r2SCAN gives lanthanum indium oxide (LaInO$_3$) (P6$_3$cm, No. 185) a density of 6.39 g/cm³, an energy above competing phases of 25 meV/atom and a cohesive energy of 5.74 eV/atom.